DFT results

PET-OMat-S (machine-learned potential) predicts that cubic Ti-Co-Ni-Al compound TiCoNiAl (F4̄3m, #216) has a unit-cell volume of 201.4 Å³ and a number of atoms in the cell of 16.